Simulation summary

According to PBE, ordered Sc0.5In0.5N (space group R-3m, #166) has a static dielectric constant of 47.3. At the PBEsol level, O3-NaRhO2 (space group R-3m, #166) (ε_biax = -3% in the (0001) plane) shows a static dielectric constant of 9.8. At the r²SCAN+rVV10 level, Ca1 Mg5 Sb4 (space group P-3m1, #164) shows a static dielectric constant of 19.9. At the r²SCAN level, ordered BaHf0.5Ti0.5O3 (space group Amm2, #38) shows a static dielectric constant of 33.8. Experiment gives BaHf0.5Ti0.5O3 (alloy, cubic, Pm-3m) a static permittivity of 90 (film). According to r²SCAN+D4, At1 O1 Sc1 (space group Pmmn, #59) has a static dielectric constant of 10.2. At the r²SCAN level, tetragonal SiS2 (space group I-42d) shows a static dielectric constant of 7.1. According to PBEsol, C1 Na1 O1 P1 (space group R3m, #160) has a static dielectric constant of 9.7. At the PBEsol level, Cd2InGa3O8 (space group R-3m) shows a static dielectric constant of 11.8. At the PBEsol level, half-Heusler TaFeSb (space group F-43m) shows a static dielectric constant of 35.6. According to PBEsol, Al1 Ga2 P2 Sb1 (space group Cm, #8) (remark: doubtful) has a static dielectric constant of 13.9. According to r²SCAN+rVV10, baddeleyite titanium(IV) oxide has a static dielectric constant of 26.3. Measurements on TiO2 (rutile, P42/mnm) find a static permittivity of 85 (microwave substrate). At the PBEsol level, ordered CuI0.75Cl0.25 (space group P-43m, #215) (remark: doubtful: differences from other cells or methods may come from unequal k-meshes, smearings or other settings) shows a static dielectric constant of 8.1.